Calculated properties

| Crystal | Space group | Case | Theory | Mean isomer shift against CaSnO3 or SnO2 [mm/s] |
|---|---|---|---|---|
| monoclinic Ca5Al2Sn5 | C2/m | 119Sn Mössbauer resonance | r2SCAN meta-GGA | 2.02 |
| monoclinic In3Sn4Te8 | C2/m | 119Sn Mössbauer resonance | r²SCAN+rVV10 | 3.21 |
| tetragonal BaNi2Sn2 | P4/nmm | 119Sn Mössbauer resonance | r2SCAN meta-GGA | 1.89 |
| monoclinic Sr2GaSn2 | C2/m | 119Sn Mössbauer resonance | r2SCAN meta-GGA | 2.07 |
| Sn5Te6 | C2/m | 119Sn Mössbauer spectrum | r²SCAN+rVV10 | 3.09 |
| monoclinic MgCoSn3 | C2/m | 119Sn Mössbauer resonance | r2SCAN meta-GGA | 2.22 |
| monoclinic Ca3Pd3Sn8 | C2/m | 119Sn Mössbauer resonance | r2SCAN meta-GGA | 2.26 |
| orthorhombic Y4MgSn4 | Pnma | 119Sn Mössbauer resonance | r2SCAN meta-GGA | 1.86 |
| orthorhombic Ba3Sn5 | Fdd2 | 119Sn Mössbauer resonance | r2SCAN meta-GGA | 2.16 |
| orthorhombic TiZnSn | Amm2 | 119Sn Mössbauer resonance | r2SCAN meta-GGA | 1.82 |
| eta8-Cu5Sn4 | - | 119Sn Mössbauer resonance | r2SCAN meta-GGA | 2.08 |
| orthorhombic Sr4AlSn8 | Pmm2 | 119Sn Mössbauer resonance | r2SCAN meta-GGA | 2.28 |
| orthorhombic Ca3Zn6Sn5 | Pmmn | 119Sn Mössbauer resonance | r2SCAN meta-GGA | 2.04 |
| monoclinic BiSn3Se6 | P21/m | 119Sn Mössbauer resonance | r²SCAN+rVV10 | 2.54 |
| cubic Ni20Sn3B6 | Fm-3m | 119Sn Mössbauer resonance | r2SCAN meta-GGA | 1.17 |
| orthorhombic Ti5Nb5Sn6 | Amm2 | 119Sn Mössbauer resonance | r2SCAN meta-GGA | 1.64 |
| monoclinic Mg2PdSn2 | C2/m | 119Sn Mössbauer resonance | r2SCAN meta-GGA | 1.99 |